Computed values

MgTaMoO6 [P42nm] | r²SCAN+U | unit-cell volume 201.8 Å³ | number of formula units Z 2 | volume per atom 11.21 Å³
KScTe4 [P4/nbm] | PET-OMat-S (machine-learned potential) | unit cell volume 394.9 Å³ | number of atoms in the cell 12
Al4NP2As [Pmm2] | GFN1-xTB (tight binding) | conventional cell volume (8 atoms) 151.2 Å³
chalcopyrite MgSiP2 | vdW-DF2 | volume of the unit cell (Z = 4) 352.2 Å³
Nb2TaMo3W3 [Cm] | r2SCAN meta-GGA | cell volume V 295.1 Å³ | number of atoms in the cell 18
TiNi2Pt [Fm-3m] | RPBE | unit cell volume 215.4 Å³ | number of formula units Z 4 | volume per atom 13.46 Å³
Ba2Co2O5 [P21] | r²SCAN+U | unit cell volume (18 atoms) 275.2 Å³
LaSbAs [C2/m] | r²SCAN+rVV10 | volume of the unit cell (Z = 4) 330.8 Å³
PbGd2Se4 [Fd-3m] | r2SCAN meta-GGA | unit cell volume 1817 Å³ | number of formula units Z 8
rock-salt CdTe | LAK | conventional cell volume 241.2 Å³ | number of atoms in the cell 8 | volume per atom 30.14 Å³
BaNi2Si [P63/mmc] | MACE-MPA-0 (machine-learned potential) | cell volume 161.0 Å³ | number of formula units Z 2
NiSnSe [Pca21] | DFT (PBE) | unit cell volume 227.9 Å³ | number of atoms in the cell 12
HfNbMo2C4 [Pmm2] | r2SCAN meta-GGA | unit-cell volume (Z = 1) 88.33 Å³
InAlAsSb [P4/mmm] | PET-MAD-S 1.6 (machine-learned potential) | unit cell volume 93.56 Å³ | number of atoms in the cell 4 | volume per atom 23.39 Å³
AgHg2InSe4 [I-42m] | DFT-LDA | cell volume 442.5 Å³ | number of atoms in the cell 16 | volume per atom 27.66 Å³
ordered MgTe0.25Se0.75 [R3m] | r²SCAN+rVV10 | unit cell volume (hexagonal axes, 24 atoms) 666.2 Å³ | volume per atom 27.76 Å³
TiCr5Tl2 [P-4m2] | DFT (PBEsol) | unit cell volume (Z = 1) 114.0 Å³ | volume per atom 14.25 Å³
Zn2SnSiAs4 [I-4] | r2SCAN meta-GGA | unit cell volume 373.2 Å³ | number of formula units Z 2
MgCu3O4 [P4mm] | rev-vdW-DF2 | unit cell volume (Z = 1) 98.55 Å³
Nb4CoAs [P4/mcc] | DFT (PBEsol) | volume of the unit cell (Z = 2) 191.3 Å³ | volume per atom 15.94 Å³
ω-Ti | EAM (force field) | unit cell volume (3 atoms) 54.32 Å³
NaLaTe2 [R-3m] | r²SCAN+rVV10 | conventional cell volume (hexagonal axes, Z = 3) 409.7 Å³
monoclinic MgB12C2 | r2SCAN meta-GGA | cell volume (60 atoms) 442.8 Å³ | volume per atom 7.380 Å³
Ti5TaSb2 [P-4m2] | PET-MAD-S 1.6 (machine-learned potential) | unit-cell volume (8 atoms) 141.2 Å³ | volume per atom 17.65 Å³